AM05+SOC run on NiPtCo2 in I4/mmm finished: theoretical band-gap energy = 0.00 eV